AsTa3 [#223] was studied in HSEsol, where its conventional cell volume (Z = 2) equals 131.6 Å³. Within DFT (PBE), Fe4Sb4Tb5 [#160] is found to have a conventional cell volume (hexagonal axes, Z = 3) of 879.5 Å³. Si8TaTi2Zr [#25] was studied in MACE-MPA-0 (machine-learned potential), where its conventional cell volume (12 atoms) equals 179.7 Å³. LiSe3Ta [#62] was studied in MACE-MPA-0+D3(BJ) (machine-learned potential) (remark: doubtful: it relaxed to a cell whose proportions differ from the given one's by over 8%), where its conventional cell volume (20 atoms) equals 400.8 Å³. AgInMgPd [#216] was studied in DFT (r2SCAN), where its conventional cell volume (Z = 4) equals 280.8 Å³ and its volume per atom equals 17.55 Å³. S4SnTe [#2] was studied in rev-vdW-DF2, where its conventional cell volume equals 575.6 Å³ and its number of formula units Z equals 4. MgY2 [#123] was studied in DFT (r2SCAN), where its conventional cell volume equals 178.6 Å³, its number of formula units Z equals 2 and its volume per atom equals 29.76 Å³. O2Si [#180] was studied in r2SCAN+D3(BJ), where its conventional cell volume equals 122.3 Å³ and its number of formula units Z equals 3. CaCo2Ge2 [#139] was studied in MACE-MPA-0 (machine-learned potential), where its conventional cell volume (10 atoms) equals 163.5 Å³. Within DFT (r2SCAN), InO6Sc3 [#146] is found to have a conventional cell volume (hexagonal axes, 30 atoms) of 361.6 Å³. Within rMS-RPBEl, MgMnCoPt [F-43m] is found to have a conventional cell volume of 225.9 Å³ and a number of formula units Z of 4. AgZr2 [#63] was studied in DFT (r2SCAN), where its conventional cell volume (12 atoms) equals 252.1 Å³. Within hybrid DFT (HSE06), alpha-Ta2C [P-3m1] is found to have a conventional cell volume of 41.22 Å³, a number of formula units Z of 1 and a volume per atom of 13.74 Å³. CGe2Sn9 [#156] was studied in rev-vdW-DF2, where its conventional cell volume (12 atoms) equals 384.0 Å³. O6PbSrZr2 [#123] was studied in DFT (PBE), where its conventional cell volume equals 146.1 Å³ and its number of atoms in the cell equals 10. Within r2SCAN+rVV10, CsKRb2S4 [#157] is found to have a conventional cell volume (24 atoms) of 820.1 Å³ and a volume per atom of 34.17 Å³.